cadmium zirconate (R32)
functional: PBE
volume of the unit cell (hexagonal axes, 30 atoms): 412.3 Å³

LiO3 (Cm)
functional: r2SCAN
volume of the unit cell: 150.1 Å³
number of atoms in the cell: 16
volume per atom: 9.380 Å³

GaIn4AsSb4 (Imm2)
functional: PBEsol
volume of the conventional unit cell: 642.4 Å³
number of formula units Z: 2

Cu3YO3 (Im-3)
functional: r2SCAN
unit cell volume (Z = 8): 736.4 Å³

ZnMgLi2N2 (R3m)
functional: r2SCAN
cell volume (hexagonal axes): 177.7 Å³
number of atoms in the cell: 18
volume per atom: 9.871 Å³

Ag2MgI4 (I-42m)
functional: GFN1-xTB (tight binding)
cell volume V (Z = 2): 515.8 Å³

PdTlSb2O8 (Immm)
functional: r2SCAN
cell volume: 300.7 Å³
number of formula units Z: 2

Co2HgKCl8 (P-1)
functional: r²SCAN+U+rVV10
unit cell volume (Z = 1): 302.4 Å³

Mg4Se3Te (Cm)
functional: PBEsol
unit cell volume: 444.9 Å³
number of formula units Z: 2

Hg3Na16Te8 (P4/mmm)
functional: r²SCAN+rVV10
unit-cell volume (Z = 1): 796.2 Å³

Ru8Zn2Bi6O27 (C2)
functional: r2SCAN
cell volume (86 atoms): 1072 Å³
volume per atom: 12.46 Å³

GaSm3O6 (Cmc21)
functional: HSE06
volume of the unit cell (40 atoms): 569.2 Å³

Hg2Pb2SSe3 (R3m)
functional: r2SCAN
volume of the conventional unit cell (hexagonal axes): 790.5 Å³
number of formula units Z: 3
volume per atom: 32.94 Å³

HgCs2ClBr3 (Immm)
functional: PET-OMAD-S+D3(BJ) (machine-learned potential)
cell volume V (14 atoms): 492.6 Å³
volume per atom: 35.19 Å³

Ba4NiRe2O12 (R3m)
functional: r²SCAN+U
conventional cell volume (hexagonal axes): 811.1 Å³
number of atoms in the cell: 57

cubic perovskite lanthanum titanium trioxide
functional: PBEsol
volume of the unit cell (5 atoms): 59.87 Å³

SnZnPt2Ba (I-4m2)
functional: r2SCAN
unit cell volume (10 atoms): 227.3 Å³

TiMnCaSrO6 (Pma2)
functional: r²SCAN+U
volume of the conventional unit cell: 223.0 Å³
number of atoms in the cell: 20
volume per atom: 11.15 Å³

Ca2HfZrP4 (P2/m)
functional: r2SCAN
volume of the unit cell (8 atoms): 168.9 Å³
volume per atom: 21.12 Å³

Sc3In2AgSe8 (R3m)
functional: MACE-MPA-0 (machine-learned potential)
unit cell volume (hexagonal axes, 42 atoms): 1105 Å³

MnHg2MgTe4 (P-4m2)
functional: r2SCAN
remark: not the ground state
unit-cell volume (Z = 1): 272.7 Å³
volume per atom: 34.09 Å³

La2Mg (P4/mmm)
functional: r2SCAN
conventional cell volume (Z = 2): 201.4 Å³

Ru2SrSiAs (I4mm)
functional: HISS
cell volume V (Z = 2): 183.1 Å³

BeCdO2 (Pmc21)
functional: N12
cell volume V (Z = 2): 83.77 Å³